Simulation summary

We ran r2SCAN+rVV10 on Ga27CsGe25Te26 (space group P3) and found that its modulus of rigidity is 10 GPa and its Young's modulus E is 24 GPa.

We ran r2SCAN+rVV10 on WVNaO6 (space group Cm) and found that its modulus of rigidity is 41 GPa and its Young's modulus E is 104 GPa.

When Ti3HC2O2 (space group P-3m1) is calculated with PBE, the modulus of rigidity is 98 GPa and the Young's modulus E is 256 GPa.

When ZnRhTb (space group Pnma) is calculated with PBE, the modulus of rigidity is 31.2 GPa and the Young's modulus E is 85 GPa.

We ran r2SCAN+rVV10 on SnCdAg2Se4 (space group Pmn2_1) and found that its modulus of rigidity is 11 GPa and its Young's modulus E is 32 GPa.

We ran PBE on LiC2 (space group P6/mmm) and found that its modulus of rigidity is 115 GPa and its Young's modulus E is 290 GPa.

We ran PBE on Be5Fe (space group F-43m) (without spin polarization) and found that its modulus of rigidity is 108 GPa and its Young's modulus E is 261 GPa.

We ran r2SCAN+rVV10 on KIO3 (space group Cc) and found that its modulus of rigidity is 13.8 GPa and its Young's modulus E is 36.3 GPa.

When In3TlS5 (space group C2/m) is calculated with r2SCAN+rVV10, the modulus of rigidity is 19 GPa and the Young's modulus E is 49 GPa.

When ordered Zr0.5Ti0.5Co (space group Fm-3m) is calculated with r2SCAN, the modulus of rigidity is 69.4 GPa and the Young's modulus E is 179 GPa.

We ran r2SCAN on Mg2ErCa (space group Fm-3m) and found that its modulus of rigidity is 20.4 GPa and its Young's modulus E is 51.7 GPa.

When LaNaSe2 (space group R-3m) is calculated with r2SCAN, the modulus of rigidity is 22 GPa and the Young's modulus E is 55 GPa.